First-principles data

Ba4In2Te2S5 (P4/mbm), (100) surface, ending in Ba (out of BaS2) over Te, 2 S (out of BaS2) and Ba2In2S
functional: r²SCAN+rVV10
surface energy: 0.64 J/m²

Cs2CeCl6 (P-3m1, no. 164), (0001) face, 12.0 Å thin film
functional: SCAN
remark: doubtful: it includes the strain energy of another functional's geometry
surface energy: 0.08 J/m²

ScAl3C3 (P6_3/mmc, no. 194), (0001) face
functional: DFT (r2SCAN)
remark: may be polar
surface energy: 1.95 J/m²

Y4As2O (I4/mmm), (101) surface
functional: r²SCAN+rVV10
surface energy: 0.84 J/m²

Pd2H3 (R-3c, no. 167), (10-14) face
functional: DFT (r2SCAN)
surface energy: 0.31 J/m²

Ni3Ga2Si4 (Immm), (010) surface, no spin
functional: DFT (r2SCAN)
surface energy: 1.45 J/m²

TiTaRu2 (Fm-3m, no. 225), (331) face
functional: DFT (PBEsol)
surface energy: 2.62 J/m²

Mg2GeTe4 (Pnma, no. 62), (100) face
functional: r²SCAN+rVV10
surface energy: 0.33 J/m²